First-principles data

monoclinic LaYO₄ (space group Cm) / BLYP / unit cell volume 178.2 Å³ / number of atoms in the cell 12
10H-SiC (space group P3m1) / DFT-r2SCAN / volume of the conventional unit cell 206.4 Å³ / number of formula units Z 10
MoSe2 (space group P-6m2) / r²SCAN+rVV10 / volume of the conventional unit cell 67.68 Å³ / number of formula units Z 1
YInTe3 (space group Ama2) / r²SCAN+rVV10 / volume of the conventional unit cell (Z = 4) 754.2 Å³
trigonal Sn₂Ge₅Pb (space group P3m1) / DFT-PBE / unit cell volume 238.7 Å³ / number of formula units Z 1
Y2PtN2 (space group I4/mmm) / MACE-MPA-0 (machine-learned potential) / unit cell volume 152.9 Å³ / number of atoms in the cell 10
orthorhombic MnZr₂O₅ (space group Cmcm) / r²SCAN+U / unit cell volume 447.7 Å³ / number of atoms in the cell 32
cubic TaNb₃C₄ (space group Pm3̄m) / DFT-r2SCAN / volume of the unit cell 89.68 Å³ / number of formula units Z 1